Computed values

PBE run on Au (gold) in Fm-3m finished: D(E) averaged from about 0.4 eV below to about 0.4 eV above EF = 0.301 states/eV per atom
TASK run on alpha-LiMgP finished: calculated Eg,dir^TASK − Eg,fund^TASK = 1.65 eV
r2SCAN+rVV10 run on K1 Li3 P1 in P-3m1 finished: V/N = 24.4 A^3/atom
SevenNet-l3i5 (machine-learned potential) run on Al2 In1 N4 Sc1 in Cmmm (remark: doubtful: the cell and its end members may not have kept one structure) finished: enthalpy of mixing ΔH_mix from the Cmmm end members Sc3InN4 and Al3InN4 = 104.7 meV atom⁻¹